{"formula": "Mg5Ag4In4", "sg": "I4/m", "xc": "r2SCAN meta-GGA", "energy above the ground-state hull [meV atom⁻¹]": 83, "E_coh per atom [eV/atom]": 2.36, "density of states at the Fermi level [per eV per atom]": 0.32, "Sommerfeld constant without mass enhancement [mJ/(mol K²)]": 9.9, "density ρ [g/cc]": 6.06}
{"formula": "CrMn2Pt", "sg": "I4/mmm", "xc": "r2SCAN meta-GGA", "energy above the ground-state hull [meV atom⁻¹]": 0.0, "E_coh per atom [eV/atom]": 4.35, "density of states at the Fermi level [per eV per atom]": 0.41, "Sommerfeld constant without mass enhancement [mJ/(mol K²)]": 3.88, "density ρ [g/cc]": 10.13, "formation energy per atom including spin-orbit coupling [eV/atom]": -0.436}